Computed values

According to r2SCAN+rVV10, RuIrO5 [P4/nmm, tetragonal] has an enthalpy of formation of -0.66 eV per atom. According to r²SCAN, HfNbMo [I4mm, tetragonal] has an enthalpy of formation of -0.05 eV per atom.